First-principles data

r2SCAN+U run on Mn2NbV3(PO4)6 (P1) finished: energy separation to the next valence band of the same spin = 0.01 eV
r2SCAN meta-GGA run on β-Na2CuP2O7 finished: energy separation to the next valence band of the same spin = 0.30 eV
r2SCAN meta-GGA run on SrDy2CuO5 (Pnma) finished: energy separation to the next valence band of the same spin = 0.00 eV
r2SCAN+U run on NiFe2Ti3(PO4)6 (P1) finished: energy separation to the next valence band of the same spin = 0.45 eV, energy separation between the spin-up and spin-down valence-band maxima = 0.89 eV